Within LDA, SrC₂ (strontium acetylide) (space group P4₂/mnm) is found to have a cell volume V of 116.2 Å³ and a number of atoms in the cell of 6.
Within r2SCAN, CuZr₂N₃ (space group P6̄m2) is found to have a cell volume V (Z = 1) of 80.22 Å³.
Tl₂CeCu₂Se₄ (space group C2/m) was studied in r2SCAN, where its cell volume V (Z = 2) equals 457.4 Å³.
Sr₂ScNbO₆ (space group P4/mmm) was studied in PBE, where its unit cell volume equals 136.4 Å³, its number of formula units Z equals 1 and its volume per atom equals 13.64 Å³.